Computed values

Pt₆Ca₈BNF₄₈ [#148], spin polarisation off by r²SCAN0 -> heat of formation -2.5 eV atom⁻¹
vanadium molybdenum oxide (V₂MoO₈) [#8] by r²SCAN and r²SCAN+rVV10 -> refractive index for light polarized at θ = 4° from z and φ = 0° from x 1.983, index of refraction for b-polarized light 2.543, refractive index for light polarized at θ = 86° from z and φ = 180° from x 2.608